Computed values

hexagonal Sc2Fe3Ru [P63/mmc] was studied in PBEsol (remark: the magnetic order is undecided), where its magnetic moment per formula unit equals 0.00 μB.
Within PBEsol, monoclinic MnNiP2S6 [C2] (remark: another spin order may be lower) is found to have a total magnetic moment of 3.0 μB per formula unit.